Simulation summary

sodium bismuth plutonium selenide Na3BiPu2Se6 (C2/m, no. 12)
functional: r2SCAN+rVV10
volume: 26.4 Å³ per atom

LuRuAsO (P4/nmm)
functional: HSE06 hybrid DFT
calculated band gap: 0.00 eV

Ge2Si (P-3m1), As substituting for Si (next to 3 Ge and 1 Si), 1 in 12
functional: GFN1-xTB (tight binding)
calculated widest gap near the Fermi level: 0.213 eV
calculated gap between filled and empty levels: 0.000 eV

Mg14ZnCoO16 (P4/mmm), at 300 K
functional: r2SCAN+U
lattice thermal conductivity: 27 W/(m K)
isotopically pure lattice thermal conductivity: 28 W/(m K)
lattice thermal conductivity in 100 nm grains: 12 W/(m K)
lattice thermal diffusivity: 8.0 mm²/s
isochoric heat capacity: 3.32 MJ/(m³ K)
heat capacity weighted anharmonic linewidth percent of frequency: 0.94

strontium nickel oxide Sr8Ni4O15 (Pmmm, no. 47)
functional: r2SCAN+U
density: 5.45 g/cm³
energy above competing phases: 27 meV/atom
states at Fermi level: 0.31 per eV per atom

AgPS3 (C2/m, no. 12), valence-band holes
functional: HSE06 with spin–orbit coupling
Seebeck coefficient at 300 K (doping 1e+18 per cm³): 690 μV/K
Seebeck coefficient at 300 K (doping 1e+19 per cm³): 492 μV/K
Seebeck coefficient at 300 K (doping 1e+20 per cm³): 294 μV/K
Seebeck coefficient at 300 K (doping 1e+21 per cm³): 105 μV/K

Rb2LiAuH6 (I4/mmm), -0.5% uniaxial strain along [100]
functional: DFT (PBEsol)
energy relative to the unstrained cell: 0.060 meV/atom
uniaxial stress, positive in tension: -0.146 GPa

niobium cobalt boride NbCoB2 (Pnma, no. 62)
functional: r2SCAN meta-GGA
elastic constant (C44): 230 GPa
elastic constant (C55): 137 GPa
elastic constant (C66): 216 GPa

intermetallic Ta2Ni3PdAu2 (C222, no. 21)
functional: DFT (PBEsol)
volume: 14.1 Å³ per atom

thallium indium aluminum telluride Tl2InAlTe4 (C2, no. 5)
functional: r2SCAN+rVV10
energy above hull: 79 meV/atom
cohesive energy: 3.07 eV/atom
density: 6.22 g/cm³
formation energy with spin-orbit coupling: -0.397 eV/atom

barium gold aluminum silicide Ba2AuAl6Si4 (R-3m, no. 166)
functional: r2SCAN meta-GGA
permittivity at 633 nm (ε1): 14
permittivity at 633 nm (ε2): 13

amorphous SnSiS (atomic ratio Sn:Si:S = 10:5:85)
functional: r2SCAN+rVV10
remark: a learned potential made the glass; this method failed its lab check; its conductivities tend to be low
Allen-Feldman thermal conductivity (600 K): 0.171 W/(m K)

manganese platinum selenide Mn2PtSe6 (C2/m, no. 12)
functional: HSE06 hybrid DFT
calculated layer band gap: 0.64 eV

intermetallic Y3ScIn12 (P4/mmm, no. 123)
functional: r2SCAN meta-GGA
electrons per atom (filled shells, In 5p): 2.0
band centre from the Fermi level (filled shells, In 5p): -3.24 eV

cesium rubidium strontium chloride CsRb2SrCl5 (Immm, no. 71)
functional: HSE06 hybrid DFT
calculated least direct gap: 5.85 eV
calculated band gap with spin-orbit coupling: 5.85 eV

NbHfCSe (P-6m2, no. 187)
functional: mBEEF
calculated band gap: 0.00 eV

Ca2SnO4 (calcium orthostannate) (Pbam, no. 55), oxygen self-interstitial (O_i)
functional: r2SCAN with HSE06 band edges
emission width at 300 K (hole capture at charge -2): 0.62 eV

interface between SrSi and ZnO(000-1)
functional: r2SCAN with HSE06 band edges
remark: this method failed its lab check
electron barrier: -0.38 eV
hole barrier: 2.88 eV

Ag3AlTe4 (I-42m)
functional: r2SCAN+rVV10
unscreened plasma energy of free electrons: 2.95 eV
lowest plasmon: 1.91 eV
width of clear window above plasmon: 0.00 eV
sunlight absorbed by an opaque piece: 58 %
daylight through a 10 nm film: 91 %
width of hyperbolic range: 0.00 eV

CsKBa2Sb2 (P-6m2), 2 + 2 superlattice
functional: HSEsol
volume: 39.1 Å³ per atom

W4Fe2C (Fd-3m)
functional: r2SCAN meta-GGA
states at the Fermi level: 0.55 per eV per atom

B3 beryllium telluride, temperature: 900, bands: hse06, carriers: electrons, doping: 19
functional: AMSET without the carriers' screening of phonons (r2SCAN's bands fitted to HSE06's, with spin-orbit coupling)
Seebeck coefficient with 10¹⁹ electrons per cm³ at 900 K by AMSET: -440 μV/K
peak power factor with electrons at 900 K by AMSET: 40.6 μW/(cm K²)
peak power factor with electrons at 900 K by AMSET along the best axis: 40.6 μW/(cm K²)
ratio of the best axis's peak power factor with electrons at 900 K by AMSET to the worst axis's at that doping: 1.0
peak figure of merit with electrons at 900 K for an assumed lattice: 1.62

calcium iridium indium nitride Ca2IrInN (P4/mmm, no. 123)
functional: PET-OMat-S (machine-learned potential)
elastic constant C44: 44.38 GPa
Poisson's ratio (Hill average): 0.302
longitudinal speed of sound in a polycrystal: 4.263 km/s
transverse speed of sound in a polycrystal: 2.268 km/s
elastic Debye temperature: 275.8 K

intermetallic La3Rh4Ga2 (C2/m, no. 12)
functional: r2SCAN meta-GGA
field gradient Vzz (Ga): 8.53 ×10²¹ V/m²
field gradient's asymmetry (Ga): 0.31
quadrupole coupling size (Ga): 35.3 MHz
highest NQR line (Ga): 17.9 MHz